Task: estimate the r2SCAN meta-GGA result for Y2NiRhSb2 (I-42d).
Answer: net moment per formula unit 0.00 μB

Task: estimate the r2SCAN+rVV10 result for β-NaVO3 (Pnma).
Answer: net moment per formula unit 0.00 μB

Task: estimate the r2SCAN+rVV10 result for BeAs (P4/nmm).
Answer: net moment per formula unit 0.00 μB

Task: estimate the vdW-DF2 result for LaMoO4 (C2/c) (remark: other calculations of this phase find no net moment).
Answer: net moment per formula unit 0.95 μB

Task: estimate the r2SCAN meta-GGA result for Fe7Co9 (Pm-3m).
Answer: net moment per formula unit 37.52 μB

Task: estimate the DFT (PBEsol) result for TiCr3O6 (R3) (remark: another spin order may be lower).
Answer: net moment per formula unit 2.0 μB

Task: estimate the r2SCAN+rVV10 result for TiWN4H2 (Pm).
Answer: net moment per formula unit 0.00 μB

Task: estimate the PBEsol+U result for Ba2UCoO6 (Fm-3m) (remark: other calculations of this phase find no net moment).
Answer: net moment per formula unit 3.0 μB

Q: What does PBEsol+SOC give for Fe2NiSn3 (Cmmm) (remark: other calculations of this phase find no net moment)?
A: The net moment per formula unit is 3.07 μB.

Q: What does r2SCAN meta-GGA give for Pb2ErNbO6 (Fm-3m) (remark: another spin order may be lower)?
A: The net moment per formula unit is 3.0 μB.

Q: What does DFT (PBEsol) give for Ba3NiSb2O9 (P6_3mc) (remark: in its own antiferromagnetic order)?
A: The net moment per formula unit is 0.00 μB.

Q: What does HISS give for Hf2TiIrO8 (Cmm2) (remark: another spin order may be lower)?
A: The net moment per formula unit is 1.00 μB.